Fr2NaRuF6 [Fm-3m, cubic] was studied in r2SCAN, where its depth of the opposite-spin VBM below the overall VBM equals 0.37 eV and its energy separation between the spin-up and spin-down conduction band minima equals 1.33 eV.
Within r2SCAN+U, BaLuFe4O7 [P2_1, monoclinic] is found to have a depth of the opposite-spin VBM below the overall VBM of 0.09 eV and an energy separation between the spin-up and spin-down conduction band minima of 0.12 eV.
Within r2SCAN+rVV10, C22H24CuN6O10 [P-1, triclinic] is found to have a depth of the opposite-spin VBM below the overall VBM of 0.13 eV and an energy separation between the spin-up and spin-down conduction band minima of 0.58 eV.
Within r2SCAN+U, AgCu(SO4)2 [R-3] is found to have a depth of the opposite-spin VBM below the overall VBM of 0.09 eV and an energy separation between the spin-up and spin-down conduction band minima of 3.69 eV.
CsPuHCl6 [P1, triclinic] was studied in r2SCAN+U, where its depth of the opposite-spin VBM below the overall VBM equals 0.26 eV and its energy separation between the spin-up and spin-down conduction band minima equals 1.03 eV.